Simulation summary

| compound | symmetry | theory | result |
|---|---|---|---|
| bismuth selenochloride (BiSeCl) | No. 156 | AFQMC | atomization energy per atom 2.923 eV atom⁻¹ |
| YScBiSe | R3m | r2SCAN+rVV10 | atomization energy per atom 4.84 eV atom⁻¹; crystallographic density Dx 6.88 g/cc; ΔHf (incl. SOC) -1.379 eV atom⁻¹ |